Computed values

- Hf3Rh2PtAl3 (P-62m): LDA density of states within about 0.2 eV of the Fermi energy 0.486 states/eV per atom